DFT results

Crystal & Symmetry & System & Functional & Result & observed \\
\hline
C$_{15}$H$_6$CuN$_7$S & Pmn2$_1$, no. 31 & - & r2SCAN+rVV10 & heat of formation 0.21 eV per atom & - \\
As2S5 & Fdd2 & - & DFT (PBEsol) & average electronic part of the relative permittivity 6.275; direction-averaged n(0) 2.505 & As2S5 (amorphous): refractive index = 2.2 (at 633 nm) \\
Ba$_5$Pd$_2$ & C2/c, no. 15 & - & DFT (r2SCAN) & N_5d(E$_F$) of Ba in states/(eV·Ba atom) 0.72; N_4d(E$_F$) of Pd in states/(eV·Pd atom) 0.062 & - \\
LiNiPdF$_6$ & P4$_2$nm, no. 102 & - & r2SCAN+U & in-plane electron effective mass m*$_{ab}$ 7.6 m_e; c-axis electron effective mass 18 m_e & - \\
Sc(OH)2Cl & P21/m & - & r2SCAN+rVV10 & computed smallest direct band-gap energy E$_g$,dir 3.89 eV & - \\
MnCo$_2$CuInSi & Cm, no. 8 & - & DFT (r2SCAN) & max. atomic moment 3.89 μ_B; μ_0M_s 0.99 T; spin polarization ratio at the Fermi energy (absolute value) 38 %; min(E$_{non}$-FM) − E$_{FM}$ 42 meV per magnetic atom & - \\
Ta$_4$MoC$_4$(100) slab & I4/m, no. 87 & 3.5 Å thin film & DFT (r2SCAN) & nearest-neighbor distance averaged over all atoms 2.069 Å; geometric slab thickness excluding atomic radii 2.846 Å; minimum nearest-neighbour distance 2.047 Å & - \\
NiAs-type SnCu & P6$_3$/mmc, no. 194 & +2% (0001) biaxial strain & rev-vdW-DF2 & density of electronic states g(E) within roughly 0.2 eV on either side of the Fermi level 0.339 states/eV per atom; ⟨v$_F$⟩ 11.71 10⁵ m/s; mean in-plane stress (negative in compression) 2.849 GPa & - \\